{"formula": "Ca3SnI8", "sg": "P3m1", "xc": "optB88-vdW", "conventional cell volume [Å³]": 485.1, "number of formula units Z": 1, "volume per atom [Å³]": 40.42}
{"formula": "CuGeNS", "sg": "R3m", "xc": "PET-MAD-S 1.6 (machine-learned potential)", "conventional cell volume (hexagonal axes, Z = 3) [Å³]": 241.8}